{"compound": "AlB2-type YSi2 (10-11)/Bi2Te3 (0001) interface", "method": "r²SCAN+rVV10", "shortest distance across [Å]": 3.07}
{"compound": "Cr2AlC (0001)/BiF3 (100) interface", "method": "r²SCAN+rVV10", "shortest distance across [Å]": 1.68, "interface dipole [eV]": -0.71}
{"compound": "LaCuO3 (01-12)/ZnGa2Se4 (100) interface", "method": "r²SCAN+rVV10", "shortest distance across [Å]": 1.80, "interface dipole [eV]": 0.59}
{"compound": "HoRh (100)/Bi2Ti4O11 (100) interface", "method": "r²SCAN+rVV10", "shortest distance across [Å]": 2.17, "interface dipole [eV]": -0.0623}
{"compound": "NiSi (011)/tetragonal GeO2 (101) interface, fit 2", "method": "r²SCAN+rVV10", "shortest distance across [Å]": 1.62, "interface dipole [eV]": -0.470}
{"compound": "hexagonal C (0001)/PbTi3O7 (001) interface", "method": "r²SCAN+rVV10", "shortest distance across [Å]": 3.06, "interface dipole [eV]": -0.20}
{"compound": "Ni2Si (101)/MnTe (0001) interface", "method": "r²SCAN+rVV10", "shortest distance across [Å]": 2.47, "interface dipole [eV]": -0.40}
{"compound": "VN (100)/SrHCl (001) interface", "method": "r²SCAN+rVV10", "shortest distance across [Å]": 2.80, "interface dipole [eV]": 0.378}
{"compound": "YCu5 (10-10)/MgO (100) interface", "method": "r²SCAN+rVV10", "shortest distance across [Å]": 2.36, "interface dipole [eV]": 1.38}
{"compound": "Ni (110)/hexagonal CdS (11-20) interface", "method": "r²SCAN+rVV10", "shortest distance across [Å]": 2.23, "interface dipole [eV]": 0.03}
{"compound": "Ta2Se3 (10-1)/cubic CdSe (110) interface", "method": "r²SCAN+rVV10", "shortest distance across [Å]": 3.12, "interface dipole [eV]": -0.14}
{"compound": "P63/mmc Mo2GaC(0001) on Imma Zn2SnO4(101) [spinel (111)]", "method": "r²SCAN+rVV10", "shortest distance across [Å]": 2.20, "interface dipole [eV]": 0.61}
{"compound": "In (101)/NiS (10-11) interface", "method": "r²SCAN+rVV10", "shortest distance across [Å]": 2.58}
{"compound": "Fm-3m TiN(100) on C2/c SnNb2O6(001)", "method": "r²SCAN+rVV10", "shortest distance across [Å]": 1.99, "interface dipole [eV]": -1.84}
{"compound": "ScPt3 (110)/Na2O (110) interface", "method": "r²SCAN+rVV10", "shortest distance across [Å]": 1.99, "interface dipole [eV]": 1.97}
{"compound": "ZrSi2 (010)/ZnGeAs2 (100) interface", "method": "r²SCAN+rVV10", "shortest distance across [Å]": 2.33}